At the r²SCAN level, NiRuSe4 [P21/c, No. 14] shows a volumetric mass density of 7.12 g/cc, a decomposition energy (negative if stable) of 11 meV/atom and an atomisation energy per atom of 3.92 eV per atom.
According to GGA-PBEsol, ordered Ge0.25Si0.75 [P3m1, No. 156] (biaxially strained by -1.6% in the (0001) plane) has a lowest q = 0 optical phonon frequency ν_opt (minus sign if imaginary) of 78.99 1/cm, an average lattice thermal conductivity at room temperature of 55.96 W m-1 K-1, a lattice thermal conductivity perpendicular to the c axis at room temperature of 63.85 W m-1 K-1 and an average κ_L at room temperature (isotopically pure) of 63.07 W m-1 K-1. Measurements on Ge0.25Si0.75 (alloy, amorphous) find a thermal conductivity of 0.76 W/(m K) (film, differential 3-omega).
At the r²SCAN level, TaO(AsO4) [Pca21] shows a volume of 15 Å^3/atom.
At the MACE-MPA-0 (machine-learned potential) level, ZrHfGe2Si2 [C2, No. 5] shows a bulk modulus of 127 GPa.
At the PBE+D3(BJ) level, F_i[0] in VS2 [P63/mmc, No. 194] (24-atom host supercell) shows a greatest distance moved by any host atom of 0.537 angstrom.
According to HSE, double perovskite Ba2LuTaO6 has a calculated band gap of 5.1 eV.
At the HSE level, NaSb3O4I2 [P1, No. 1] shows a calculated minimum vertical gap between the valence and conduction bands of 3.39 eV.
At the GGA-PBEsol level, ThTc2 [P63/mmc, No. 194] shows an E_form of -0.1 eV per atom.